Formula, Symmetry, Method, Result
UPAs, P4/nmm, GGA-PBEsol, unit cell volume 113.5 Å³; number of atoms in the cell 6; volume per atom 18.91 Å³
Nb5Ta, P-62m, PET-OMAD-S (machine-learned potential), unit cell volume 108.3 Å³; number of formula units Z 1
BaCa2O12Sr3Tc2, #81, SevenNet-0 (machine-learned potential), conventional cell volume 288.6 Å³; number of formula units Z 1; volume per atom 14.43 Å³
Ga5Al3P4As4, Cm, r2SCAN meta-GGA, cell volume 689.7 Å³; number of formula units Z 2
Au10LaSr, #47, r2SCAN meta-GGA, unit-cell volume 254.2 Å³; number of formula units Z 1
CaIn2O4, #227, SevenNet-0 (machine-learned potential), cell volume V 828.1 Å³; number of formula units Z 8
AlGaInScSe6, #8, GGA-PBE, cell volume (Z = 2) 486.9 Å³
Au2Bi3, #194, r2SCAN+SOC, unit-cell volume 276.1 Å³; number of atoms in the cell 10; volume per atom 27.61 Å³